Simulation summary

Formula; Symmetry; Case; Method; Surface ionization energy [eV]
La3CuSnS7(11-20) surface; P63; outermost layer La, subsurface La and 2 S, from the bulk band edges; r2SCAN; 4.17
BaSeO3(10-1) surface; P21/m; outermost layer Se, subsurface 2 O, from the bulk band edges; HSE06; 6.63
Cu2ZnSiS3Se(010) surface; Cm; 11.1 Å thick layer; r2SCAN; 5.70
Cu4Mo5O17; P-1; (001) surface, ending in Cu over O, half a plane of O and O, from the bulk band edges; HSE06; 6.47
Ag2Au2AsF; Fdd2; (010) surface, 7.1 Å film; HSE06; 5.98
TiCl2; R3m; two-dimensional (2D) nanosheet, number of layers: 1; LDA; 4.46
Sr2ScAlSe5; Cmc21; (100) surface, ending in Sr2ScAlSe5 over Sr2ScAlSe5, from the bulk band edges; r2SCAN+rVV10; 5.21
AgMgF3(01-12) surface; R-3c; outermost layer F, subsurface Mg, from the bulk band edges; r2SCAN; 6.36